DFT results

hybrid DFT (HSE06) run on ordered Cs₀.₅K₀.₅NaTe (space group P4mm), (110) in-plane biaxial strain of +2.4%, no out-of-plane cell relaxation finished: calculated band gap = 2.52 eV